Q: What does SevenNet-0 (machine-learned potential) give for Au4InPd7 [P-43m]?
A: The unit-cell volume is 241.9 Å³, the number of formula units Z is 1 and the volume per atom is 20.16 Å³.